| Crystal | Space group | Case | Theory | Remark | Result |
|---|---|---|---|---|---|
| RbSbBrF3 | P-1 | - | r²SCAN | - | compression modulus 17 GPa |
| amorphous SiScAlOx (Si:Sc:Al = 59:24:17) | - | - | HSE | a learned potential made the glass | calculated bandgap energy with band tails included 5.746 eV |
| Al9Pt3Ho2 | Cmcm | - | r²SCAN | - | compression modulus 130 GPa |
| Sn3PbTe4 | Pm-3m | - | HSE06 + spin-orbit coupling | - | Seebeck coefficient at zero doping and T = 300 K -15 μV K⁻¹; Seebeck coefficient at zero doping and T = 600 K 28 μV K⁻¹; Seebeck coefficient at zero doping and T = 900 K 74 μV K⁻¹ |
| Al2In2BP5 | Cm | +2.4% biaxial strain in the (010) plane | r²SCAN | - | atomic volume 21 Å³ per atom |
| ordered Cd0.25Zn0.75Se | P-43m | - | r2SCAN+rVV10 | - | atomic volume 24 Å³ per atom |
| tellurium trioxide | Pnnm | - | rVV10 | - | min. optical phonon freq. at Γ (imag. as negative) 67.45 cm⁻¹ |
| IrNbSe4 | Cm | - | r2SCAN+rVV10 | - | effective hole mass mh along the reciprocal axis a* 0.48 m_0; mh* (∥ b) 1.1 m_0; effective mass of holes in the c direction 2.1 m_0 |
| Nb2Se9 | P-1 | I_Se defect, site 2i at 0.23 0.43 0.09, in the growth that favours it most | r2SCAN+rVV10 with HSE06 band edges | further charges may be stable | defect formation energy at the valence band maximum (q = -1) 1.91 eV |
| RbCN | Pmmn | - | r²SCAN | - | hole conductivity effective mass (directional harmonic mean) 3.684 m_0 |
| Pd2Ni2TiZrHfAs4 | Pm | - | r²SCAN | - | 11 component of the elastic stiffness tensor in Voigt notation 203 GPa; 12 component of the elastic stiffness tensor in Voigt notation 107 GPa; 13 component of the elastic stiffness tensor in Voigt notation 91.3 GPa; 22 component of the elastic stiffness tensor in Voigt notation 217 GPa; 23 component of the elastic stiffness tensor in Voigt notation 106 GPa; 33 component of the elastic stiffness tensor in Voigt notation 253 GPa |
| Pd4BaSi12 | Im-3 | - | r²SCAN | - | Ba 5d contribution to N(EF) in states per eV per Ba atom 0.30; Pd 4d contribution to N(EF) in states per eV per Pd atom 0.11; Si 3p contribution to N(EF) in states per eV per Si atom 0.56 |
| pyrochlore Sc2Si2O7 | Fd-3m | O vacancy, site 48f at 0.43 0.12 0.12 | DD-RSH-CAM | further charges may be stable | (2+/1+) thermodynamic transition level above the valence band edge 5.08 eV; (2+/1+) thermodynamic transition level below the conduction band edge 2.17 eV; (1+/0) thermodynamic transition level above the valence band edge 5.11 eV; (1+/0) thermodynamic transition level below the conduction band edge 2.14 eV |
| TlCu2AsBr6 | R-3 | - | r2SCAN+rVV10 | - | formation energy relative to the convex hull 86 meV atom⁻¹; E_coh 2.70 eV per atom; crystal density 4.93 g/cm^3; formation energy with SOC -0.427 eV per atom |
| tetragonal InGaAs2(100) [zincblende (110)]/rhombohedral MgTiO3(10-14) stack | - | - | r2SCAN+rVV10 | - | work of interfacial separation 0.618 J m-2; shortest distance across the interface 2.18 Å; interface dipole potential 0.288 eV |
| Sc6Sb3As2Te | C2/m | - | r²SCAN | - | Te 5p PDOS per atom integrated over occupied states 4.6; tellurium 5p band centre (filled states only, Fermi level at zero) -4.24 eV |
| Lu4Sb2BiAs | R3m | R3m order with 30% unlike pairs | PET-OMAD-S (machine-learned potential) | doubtful: it relaxed to a cell whose proportions differ from the given one's by over 8% | Hill-averaged shear modulus GH 19.77 GPa; E_VRH 52.75 GPa; ω_max(Γ) of the simulation cell 153.4 cm⁻¹; total energy with respect to the R-3m configuration with 40% unlike-atom pairs -0.570 meV atom⁻¹; Poisson's ratio from the Hill-averaged bulk and shear moduli 0.334; longitudinal acoustic velocity (polycrystalline average) 2.878 km/s |
| C18H18GeSn | P-1 | - | r2SCAN+rVV10 | - | formation energy relative to the convex hull 218 meV atom⁻¹; E_coh 4.89 eV per atom; crystal density 1.73 g/cm^3; formation energy with SOC 0.065 eV per atom |
| Cd3Te2S | P3m1 | - | r2SCAN+rVV10 | - | atomic volume 31 Å³ per atom |
| AgBSe2 | C2/c | electrons | HSE06 + spin-orbit coupling | - | absolute Seebeck coefficient S(T = 900 K) at doping level N = 1e+18 cm⁻³ -710 μV K⁻¹; absolute Seebeck coefficient S(T = 900 K) at doping level N = 1e+19 cm⁻³ -512 μV K⁻¹; absolute Seebeck coefficient S(T = 900 K) at doping level N = 1e+20 cm⁻³ -317 μV K⁻¹; absolute Seebeck coefficient S(T = 900 K) at doping level N = 1e+21 cm⁻³ -141 μV K⁻¹ |
| Sb3O4F | P21/c | at 600 K | r²SCAN | - | third-order anharmonic force in classically sampled thermal configurations as a percent of the harmonic force 22; 4ph percentage of the scattering rate of heat-carrying modes 21; percentage contribution of tunneling to thermal conductivity 45 |
| Ge2Sb2S5 | P-3m1 | conduction electrons | r2SCAN + spin-orbit coupling | The undoped crystal's own electrons and holes change the coefficient by 10 μV/K or more up to 10²⁰ per cm³ at 300 K, up to 10²⁰ at 600 K and up to 10²¹ at 900 K, and the second set's often at heavier doping and lower temperature too. Those values hang on the overlap, and on giving electrons and holes the same relaxation time. r2SCAN can close a real gap. HSE06 gives these bands a gap of 0.07 eV | maximum S²σ/τ at room temperature 8.6 ×10¹⁰ W/(m K² s); maximum S²σ/τ at 600 K 17 ×10¹⁰ W/(m K² s); maximum S²σ/τ at 900 K 21 ×10¹⁰ W/(m K² s) |
| In4LaCa3 | P4/mmm | - | r²SCAN | - | Ca 3d contribution to N(EF) in states per eV per Ca atom 0.31; La 5d contribution to N(EF) in states per eV per La atom 0.80; La 4f contribution to N(EF) in states per eV per La atom 0.094; In 5s contribution to N(EF) in states per eV per In atom 0.039; In 5p contribution to N(EF) in states per eV per In atom 0.42 |
| CsAuI2Br2 | P21/c | - | r2SCAN+rVV10 | - | principal EFG component Vzz at the Cs site 3.71 ×10²¹ V/m²; Cs quadrupolar asymmetry parameter ηQ 0.91; absolute value of eQV_zz/h at the cesium nucleus 0.308 MHz; max. NQR freq. (Cs) 0.060 MHz; principal EFG component Vzz at the I site 85.3 ×10²¹ V/m²; I quadrupolar asymmetry parameter ηQ 0.13 |